Calculated properties

| compound | symmetry | functional | g(EF) [per eV per atom] |
|---|---|---|---|
| Mg8NiRh2 | C2/m | r²SCAN | 0.35 |
| ErHg | Pm3̄m | r²SCAN | 0.61 |